Calculated properties

A hydrogen interstitial defect (Hᵢ) in strontium selenite (SrSeO₃) [P2₁/c, No. 14] (defect formation energy minimized over growth conditions) was studied in r2SCAN+rVV10 with HSE06 band edges (remark: further charges may be stable), where its defect formation energy with EF halfway between the VBM and CBM equals 1.50 eV. Within r2SCAN with HSE06 band edges, a hydrogen interstitial defect (Hᵢ) in calcium pyrotantalate (Ca₂Ta₂O₇) [C2/m, No. 12] (defect formation energy minimized over growth conditions) is found to have a defect formation energy with EF halfway between the VBM and CBM of 0.87 eV. Within r2SCAN with HSE06 band edges, a magnesium-on-germanium antisite (MgGe) in olivine-type Mg₂GeSe₄ (defect formation energy minimized over growth conditions) (remark: further charges may be stable) is found to have a defect formation energy with EF halfway between the VBM and CBM of 1.54 eV. A sulfur monovacancy (VS) in InAgSeS [I2₁2₁2₁, No. 24] (defect formation energy minimized over growth conditions) was studied in r2SCAN+rVV10 with HSE06 band edges (remark: further charges may be stable), where its defect formation energy with EF halfway between the VBM and CBM equals 1.60 eV. Within r2SCAN+rVV10 with HSE06 band edges, a tin-on-cadmium antisite (SnCd) in SnCd₂SiAs₄ [I-4, No. 82] (at (0, 0, 0) on Wyckoff site 2a, growth optimized to form this defect) is found to have a defect formation energy with EF halfway between the VBM and CBM of 0.42 eV. Within r2SCAN with HSE06 band edges, a native sulfur interstitial (Sᵢ) in yttrium thiophosphate (YPS₄) [I4₁/acd, No. 142] (defect formation energy minimized over growth conditions) (remark: further charges may be stable) is found to have a defect formation energy with EF halfway between the VBM and CBM of 1.36 eV. Within r2SCAN with HSE06 band edges, an oxygen-on-silicon antisite (OSi) in Ca₃SiO [Imma, No. 74] (defect formation energy minimized over growth conditions) (remark: further charges may be stable) is found to have a defect formation energy with EF halfway between the VBM and CBM of 2.53 eV. A selenium-on-tungsten antisite (SeW) in tungsten sulfoselenide (WSeS) [P-3m1, No. 164] (defect formation energy minimized over growth conditions) was studied in r2SCAN+rVV10 with HSE06 band edges, where its defect formation energy with EF halfway between the VBM and CBM equals 3.75 eV. Within r2SCAN with HSE06 band edges, a substitutional praseodymium impurity at the gallium site (PrGa) in β-gallium(III) oxide (Wyckoff 4i, x = 0.34, y = 0, z = 0.19, growth conditions giving the defect its lowest formation energy) is found to have a defect formation energy with EF halfway between the VBM and CBM of 2.36 eV. C on P's site in BaP8 [P-1] (site 2i at 0.1 0.73 0.96, in the growth that favours it most) was studied in r2SCAN with HSE06 band edges, where its defect formation energy with EF halfway between the VBM and CBM equals 1.68 eV. Within r2SCAN with HSE06 band edges, a substitutional nitrogen impurity at the tellurium site (NTe) in copper hafnium telluride (Cu₂HfTe₃) [C2/m, No. 12] (Wyckoff 4i, x = 0.08, y = 0, z = 0.82, growth conditions giving the defect its lowest formation energy) is found to have a defect formation energy with EF halfway between the VBM and CBM of 1.29 eV. Within r2SCAN+rVV10 with HSE06 band edges, a substitutional carbon impurity at the antimony site (CSb) in strontium magnesium antimonide (SrMg₂Sb₂) [P-3m1, No. 164] (defect formation energy minimized over growth conditions) is found to have a defect formation energy with EF halfway between the VBM and CBM of 2.34 eV.